amorphous Ge43Si19Te38 by r2SCAN+rVV10 (remark: a learned potential made the glass; this method failed its lab check; its conductivities tend to be low) => AF thermal conductivity at room temperature 0.175 W m⁻¹ K⁻¹, thermal diffusivity at room temperature 0.129 mm²/s
amorphous Si61Ba26La13 oxynitride with 13% N by r2SCAN+rVV10 (remark: a learned potential made the glass; this method failed its lab check; its conductivities tend to be low) => AF thermal conductivity at room temperature 0.557 W m⁻¹ K⁻¹, thermal diffusivity at room temperature 0.308 mm²/s
glassy Hf–Si–Al–Ti–O (18.3 at.% Hf, 8.1 at.% Si, 3.7 at.% Al, 3.7 at.% Ti and 66 at.% O) by r2SCAN+rVV10 (remark: a learned potential made the glass; this method failed its lab check; its conductivities tend to be low) => AF thermal conductivity at room temperature 0.718 W m⁻¹ K⁻¹, thermal diffusivity at room temperature 0.310 mm²/s
amorphous Si61Ti18P14Zr7 oxide by r2SCAN+rVV10 (remark: a learned potential made the glass; this method failed its lab check; its conductivities tend to be low) => AF thermal conductivity at room temperature 0.802 W m⁻¹ K⁻¹, thermal diffusivity at room temperature 0.444 mm²/s
amorphous Si34Ge26Te40 by r2SCAN+rVV10 (remark: a learned potential made the glass; this method failed its lab check; its conductivities tend to be low) => AF thermal conductivity at room temperature 0.162 W m⁻¹ K⁻¹, thermal diffusivity at room temperature 0.124 mm²/s
glassy SbTeSe (atomic ratio Sb:Te:Se = 40:28:32) by r2SCAN+rVV10 (remark: a learned potential made the glass; this method failed its lab check; its conductivities tend to be low) => AF thermal conductivity at room temperature 0.167 W m⁻¹ K⁻¹, thermal diffusivity at room temperature 0.136 mm²/s
glassy B–Y–Al–O (20 at.% B, 12.8 at.% Y, 7.2 at.% Al and 60 at.% O) by r2SCAN+rVV10 (remark: a learned potential made the glass; this method failed its lab check; its conductivities tend to be low) => AF thermal conductivity at room temperature 0.707 W m⁻¹ K⁻¹, thermal diffusivity at room temperature 0.325 mm²/s
glassy GeTeSe (atomic ratio Ge:Te:Se = 44:45:11) by r2SCAN+rVV10 (remark: a learned potential made the glass; this method failed its lab check; its conductivities tend to be low) => AF thermal conductivity at room temperature 0.156 W m⁻¹ K⁻¹, thermal diffusivity at room temperature 0.120 mm²/s
amorphous Ta77La12Al11 oxide by r2SCAN+rVV10 (remark: a learned potential made the glass; this method failed its lab check; its conductivities tend to be low) => AF thermal conductivity at room temperature 0.657 W m⁻¹ K⁻¹, thermal diffusivity at room temperature 0.301 mm²/s
glassy GeTeSe (atomic ratio Ge:Te:Se = 35:50:15) by r2SCAN+rVV10 (remark: a learned potential made the glass; this method failed its lab check; its conductivities tend to be low) => AF thermal conductivity at room temperature 0.142 W m⁻¹ K⁻¹, thermal diffusivity at room temperature 0.115 mm²/s
amorphous Sb13Te37S27Se23 by r2SCAN+rVV10 (remark: a learned potential made the glass; this method failed its lab check; its conductivities tend to be low) => AF thermal conductivity at room temperature 0.144 W m⁻¹ K⁻¹, thermal diffusivity at room temperature 0.115 mm²/s
glassy Si–Mg–O–N (36.9 at.% Si, 3.6 at.% Mg, 23.8 at.% O and 35.7 at.% N) by r2SCAN+rVV10 (remark: a learned potential made the glass; this method failed its lab check; its conductivities tend to be low) => AF thermal conductivity at room temperature 1.19 W m⁻¹ K⁻¹, thermal diffusivity at room temperature 0.586 mm²/s
glassy Ti–Te–O (19 at.% Ti, 14.3 at.% Te and 66.7 at.% O) by r2SCAN+rVV10 (remark: a learned potential made the glass; this method failed its lab check; its conductivities tend to be low) => AF thermal conductivity at room temperature 0.749 W m⁻¹ K⁻¹, thermal diffusivity at room temperature 0.324 mm²/s
amorphous Hf39Al34Si27 oxide by r2SCAN+rVV10 (remark: a learned potential made the glass; this method failed its lab check; its conductivities tend to be low) => AF thermal conductivity at room temperature 0.776 W m⁻¹ K⁻¹, thermal diffusivity at room temperature 0.339 mm²/s
amorphous P12Ge11As9Se68 by r2SCAN+rVV10 (remark: a learned potential made the glass; this method failed its lab check; its conductivities tend to be low) => AF thermal conductivity at room temperature 0.147 W m⁻¹ K⁻¹, thermal diffusivity at room temperature 0.112 mm²/s
amorphous C75H15Si10 at 2.399 g/cm³ by r2SCAN+rVV10 (remark: a learned potential made the glass; this method failed its lab check; its conductivities tend to be low) => AF thermal conductivity at room temperature 1.27 W m⁻¹ K⁻¹, thermal diffusivity at room temperature 0.673 mm²/s